Calculated properties

When Ir3Ge4 (Pnma, orthorhombic) is calculated with r2SCAN meta-GGA, the E_form is -0.3 eV/atom.
We ran HSE06 hybrid DFT on TaRhCoZn (I-4m2) (remark: doubtful: it includes the strain energy of another functional's geometry) and found that its E_form is -0.3 eV/atom.
We ran r²SCAN+U on CsFeO2 (Pbcm, orthorhombic) and found that its E_form is -1.8 eV/atom.
When LaY2Bi2 (P4/mbm, tetragonal) is calculated with r²SCAN+rVV10, the E_form is -0.9 eV/atom.
When VIr3 (Pmmn, orthorhombic) is calculated with r2SCAN meta-GGA, the E_form is -0.5 eV/atom.
When CoPt2Si3 (P21/m, monoclinic) is calculated with BEEF-vdW, the E_form is -0.5 eV/atom.
When WV2Si6 (C222) is calculated with GGA-PBEsol, the E_form is -0.5 eV/atom.
When GaGe2Sb (I-42d, tetragonal) is calculated with SCAN+rVV10 (remark: doubtful: it includes the strain energy of another functional's geometry), the E_form is 0.0 eV/atom.
When Ga2Si2O7 (P21/c, monoclinic) is calculated with r2SCAN meta-GGA, the E_form is -2.6 eV/atom.
We ran MACE-MPA-0 (machine-learned potential) on manganese gallium nitride (Mn3GaN) (Pm-3m, cubic) and found that its E_form is -0.4 eV/atom.
We ran BLYP on CoNiCuAl3 (Amm2, orthorhombic) (remark: doubtful: it includes the strain energy of another functional's geometry) and found that its E_form is -0.3 eV/atom.
We ran r2SCAN meta-GGA on Pu2P3N7 (P21212, orthorhombic) and found that its E_form is -1.1 eV/atom.
We ran r²SCAN+rVV10 on NaLiHgGe (P21/m, monoclinic) and found that its E_form is -0.2 eV/atom.
We ran r2SCAN meta-GGA on Ru2NiAl3 (Cmmm, orthorhombic) and found that its E_form is -0.8 eV/atom.
When Ga2Al3P3Sb2 (Imm2, orthorhombic) is calculated with DFT-LDA (remark: doubtful: it includes the strain energy of another functional's geometry), the E_form is -0.3 eV/atom.
When Sr3Ni2Ga3 (Cmcm, orthorhombic) is calculated with r2SCAN meta-GGA, the E_form is -0.4 eV/atom.
We ran r2SCAN meta-GGA on Y2AuS (Cmcm, orthorhombic) and found that its E_form is -1.6 eV/atom.
We ran HSEsol on sodium ditungstate (Na2W2O7) (Cmce, orthorhombic) and found that its E_form is -2.2 eV/atom. In experiments on it, the formation enthalpy is -2485 kJ/mol.
When Y3NiHfN5 (C2/m) is calculated with r2SCAN meta-GGA, the E_form is -1.6 eV/atom.
We ran r2SCAN meta-GGA on NaCaOF (P4/mmm, tetragonal) and found that its E_form is -3.0 eV/atom.
We ran GGA-PBEsol on GdSeF (P4/nmm, tetragonal) and found that its E_form is -2.9 eV/atom.
When TaMo2Cr (P4mm, tetragonal) is calculated with r2SCAN meta-GGA, the E_form is 0.0 eV/atom.
When Sr4Zn3Ga (Pmm2, orthorhombic) is calculated with r²SCAN+SOC, the E_form is -0.3 eV/atom.
We ran HSE06+D3 on SnTe2S8O18F6 (P-1) and found that its E_form is -1.3 eV/atom.